ilmenite-type LiTaO3 (R-3) was studied in LDA, where its cell volume V (hexagonal axes) equals 319.4 Å³ and its number of atoms in the cell equals 30.
Hf1 Si4 V1 (Amm2) was studied in GGA-PBE, where its cell volume V equals 177.3 Å³ and its number of atoms in the cell equals 12.
Si1 Sn1 (Pmma) was studied in GGA-PBEsol, where its cell volume V equals 106.5 Å³ and its number of formula units Z equals 2.
C₂₆H₃₄Cl₄NOPPd (P1) was studied in r2SCAN+rVV10, where its cell volume V (68 atoms) equals 684.1 Å³ and its volume per atom equals 10.06 Å³.
Ti2NbSn (Cmcm) was studied in r²SCAN, where its cell volume V equals 287.7 Å³ and its number of atoms in the cell equals 16.
Within r2SCAN+rVV10, Cs2HfHgPo4 (I-42m) is found to have a cell volume V of 646.6 Å³ and a number of formula units Z of 2.
Ba1 Cl4 Pb1 (P4/mmm) was studied in optB88-vdW, where its cell volume V equals 184.8 Å³, its number of atoms in the cell equals 6 and its volume per atom equals 30.79 Å³.
Within r2SCAN+rVV10, Br1 I1 O2 Y2 (R3m) is found to have a cell volume V (hexagonal axes) of 397.4 Å³ and a number of formula units Z of 3.
Within PET-OMat-S (machine-learned potential), Mn3 Sn2 V3 (P6̄m2) is found to have a cell volume V of 116.3 Å³ and a number of formula units Z of 1.
B1 In1 P1 Sb1 (P3m1) was studied in GGA-PBEsol, where its cell volume V equals 85.87 Å³ and its number of formula units Z equals 1.
Zr3(P2S6)2S2 (C2/m) was studied in r2SCAN+rVV10, where its cell volume V equals 1009 Å³ and its number of formula units Z equals 2.
Mn4 Ru1 Ta1 (F4̄3m) was studied in GGA-PBEsol, where its cell volume V (Z = 4) equals 287.9 Å³.
Within PET-MAD-S 1.6 (machine-learned potential), Lu3 Sb2 Te1 (P6₃/mmc) is found to have a cell volume V of 331.0 Å³, a number of formula units Z of 2 and a volume per atom of 27.58 Å³.
Within GGA-PBEsol, C1 Ga2 Ti6 (P4/mmm) is found to have a cell volume V of 132.6 Å³ and a number of atoms in the cell of 9.
Within PBE0, thorium tellurite (Th(TeO₃)₂) (P2₁/c) is found to have a cell volume V (36 atoms) of 591.5 Å³.
Within r²SCAN, Ca1 Ge2 Pd1 Pt1 (P4/nmm) is found to have a cell volume V (10 atoms) of 187.9 Å³.